Q: What does r²SCAN give for the WGe₂/CdS(0001) metal-semiconductor junction?
A: The specific interface energy γ_i is 1.29 J/m².

Q: What does r²SCAN give for the Ti/Ge(110) metal-semiconductor junction?
A: The specific interface energy γ_i is -1.49 J/m².

Task: estimate the r²SCAN result for Nb3Os on InGaP2(110).
Answer: specific interface energy γ_i 0.57 J/m²

Q: What does r²SCAN give for the Ni₃Sn₄/GaN(0001) metal-semiconductor junction?
A: The specific interface energy γ_i is 1.39 J/m².